Within r2SCAN, TbNiSb2 [P4/nmm] is found to have a CIE 1976 lightness of 72, an a* coordinate in CIELAB color space of 5, a b* coordinate in CIELAB colour space of -9 and a CIE 1976 a,b chroma of 10.

CuAu₄Zn₅ [No. 123] was studied in r2SCAN, where its CIE 1976 lightness equals 84, its a* coordinate in CIELAB color space equals 4, its b* coordinate in CIELAB colour space equals 2 and its CIE 1976 a,b chroma equals 5.

Within r2SCAN, Ag₄SeF [No. 11] is found to have a CIE 1976 lightness of 63, an a* coordinate in CIELAB color space of 2, a b* coordinate in CIELAB colour space of 1 and a CIE 1976 a,b chroma of 2.

Within r2SCAN, Y₂Rh₅B₄ [No. 69] is found to have a CIE 1976 lightness of 78, an a* coordinate in CIELAB color space of -2, a b* coordinate in CIELAB colour space of 9 and a CIE 1976 a,b chroma of 10.

Within r2SCAN, Sc₄Ru₂CuAl [No. 166] is found to have a CIE 1976 lightness of 74, an a* coordinate in CIELAB color space of -6, a b* coordinate in CIELAB colour space of 1 and a CIE 1976 a,b chroma of 6.

Within r2SCAN, La₂Ir₄ZnGe₃ [No. 115] is found to have a CIE 1976 lightness of 77, an a* coordinate in CIELAB color space of -2, a b* coordinate in CIELAB colour space of 5 and a CIE 1976 a,b chroma of 5.

Within r2SCAN, Hf₄AuC₂Sb [No. 187] is found to have a CIE 1976 lightness of 78, an a* coordinate in CIELAB color space of 1, a b* coordinate in CIELAB colour space of 14 and a CIE 1976 a,b chroma of 14.

La2Ag4ZnGa3 [P-4m2] was studied in r2SCAN, where its CIE 1976 lightness equals 81, its a* coordinate in CIELAB color space equals -3, its b* coordinate in CIELAB colour space equals 11 and its CIE 1976 a,b chroma equals 11.

La₄Co₂Pd [No. 122] was studied in r2SCAN, where its CIE 1976 lightness equals 82, its a* coordinate in CIELAB color space equals 0.00, its b* coordinate in CIELAB colour space equals 3 and its CIE 1976 a,b chroma equals 3.

Y₆SnSe₂S₃ [No. 12] was studied in r2SCAN, where its CIE 1976 lightness equals 65, its a* coordinate in CIELAB color space equals 5, its b* coordinate in CIELAB colour space equals 4 and its CIE 1976 a,b chroma equals 6.

Mg₂RhIn₂ [No. 141] was studied in r2SCAN, where its CIE 1976 lightness equals 81, its a* coordinate in CIELAB color space equals 3, its b* coordinate in CIELAB colour space equals 2 and its CIE 1976 a,b chroma equals 4.

TaAu2Zn [P4/mmm] was studied in r2SCAN, where its CIE 1976 lightness equals 75, its a* coordinate in CIELAB color space equals 8, its b* coordinate in CIELAB colour space equals 6 and its CIE 1976 a,b chroma equals 10.

BaCuAsF [No. 129] was studied in r2SCAN, where its CIE 1976 lightness equals 54, its a* coordinate in CIELAB color space equals -8, its b* coordinate in CIELAB colour space equals 0.00 and its CIE 1976 a,b chroma equals 8.

Within r2SCAN, Ti₂TaNb [No. 123] is found to have a CIE 1976 lightness of 73, an a* coordinate in CIELAB color space of 8, a b* coordinate in CIELAB colour space of -3 and a CIE 1976 a,b chroma of 9.

Within r2SCAN, Ba₃Sr₃Au₄ [No. 38] is found to have a CIE 1976 lightness of 85, an a* coordinate in CIELAB color space of -4, a b* coordinate in CIELAB colour space of 7 and a CIE 1976 a,b chroma of 8.

Within r2SCAN, TbRhZn [No. 62] is found to have a CIE 1976 lightness of 79, an a* coordinate in CIELAB color space of 0.00, a b* coordinate in CIELAB colour space of 1 and a CIE 1976 a,b chroma of 1.

Within r2SCAN, La2Pt2Zn [P4/mbm] is found to have a CIE 1976 lightness of 74, an a* coordinate in CIELAB color space of 7, a b* coordinate in CIELAB colour space of 1 and a CIE 1976 a,b chroma of 7.

Within r2SCAN, SrCaMgAl [No. 216] is found to have a CIE 1976 lightness of 84, an a* coordinate in CIELAB color space of -4, a b* coordinate in CIELAB colour space of -2 and a CIE 1976 a,b chroma of 4.

Within r2SCAN, Hf₂IrGe [No. 11] is found to have a CIE 1976 lightness of 74, an a* coordinate in CIELAB color space of 1, a b* coordinate in CIELAB colour space of 4 and a CIE 1976 a,b chroma of 4.

Within r2SCAN, YSc₂Pt₂In₃ [No. 38] is found to have a CIE 1976 lightness of 80, an a* coordinate in CIELAB color space of 1, a b* coordinate in CIELAB colour space of 6 and a CIE 1976 a,b chroma of 6.

Within r2SCAN, ScMg3Cu8 [P3m1] is found to have a CIE 1976 lightness of 86, an a* coordinate in CIELAB color space of -1, a b* coordinate in CIELAB colour space of 5 and a CIE 1976 a,b chroma of 5.

Mg₂Ir₃PtSi₄ [No. 115] was studied in r2SCAN, where its CIE 1976 lightness equals 79, its a* coordinate in CIELAB color space equals 2, its b* coordinate in CIELAB colour space equals -3 and its CIE 1976 a,b chroma equals 3.

SrPt2Sb2 [I4/mmm] was studied in r2SCAN, where its CIE 1976 lightness equals 81, its a* coordinate in CIELAB color space equals -6, its b* coordinate in CIELAB colour space equals 2 and its CIE 1976 a,b chroma equals 7.

Within r2SCAN, Sr₂IrPdAl₄ [No. 38] is found to have a CIE 1976 lightness of 76, an a* coordinate in CIELAB color space of 5, a b* coordinate in CIELAB colour space of 15 and a CIE 1976 a,b chroma of 16.